Within r²SCAN, ScFeCo in Imma is found to have a conventional cell volume (Z = 4) of 170.9 Å³.
chalcopyrite lithium indium selenide was studied in r2SCAN+rVV10, where its conventional cell volume equals 413.3 Å³ and its number of formula units Z equals 4.
nickel disilicide in Fm-3m was studied in r²SCAN, where its conventional cell volume equals 156.4 Å³ and its number of atoms in the cell equals 12.
Within r²SCAN, Zr2Ni2AlSb in I-42d is found to have a conventional cell volume (Z = 4) of 437.0 Å³ and a volume per atom of 18.21 Å³.
Within r²SCAN, RaSi2O2N2 in Pbcn is found to have a conventional cell volume of 385.6 Å³ and a number of formula units Z of 4.
Within r²SCAN, CuMnThGe2 in P4/nmm is found to have a conventional cell volume (10 atoms) of 182.1 Å³.
NbLaMg2O6 in C2/m was studied in MACE-MPA-0 (machine-learned potential), where its conventional cell volume (20 atoms) equals 278.0 Å³.
Within MACE-MPA-0+D3(BJ) (machine-learned potential), SrBaS2O8 in R-3 is found to have a conventional cell volume (hexagonal axes) of 531.1 Å³ and a number of atoms in the cell of 36.
Within r²SCAN, Sn3Ge3Si2 in P3m1 is found to have a conventional cell volume of 211.7 Å³ and a number of formula units Z of 1.
Within r2SCAN+U, BiCuRuO5 in C2/c is found to have a conventional cell volume (32 atoms) of 422.7 Å³.
Within r2SCAN+rVV10, Au6Cs4S5 in P31m is found to have a conventional cell volume (15 atoms) of 472.2 Å³.
beryllium carbonate in Ama2 was studied in r2SCAN0, where its conventional cell volume (20 atoms) equals 203.2 Å³.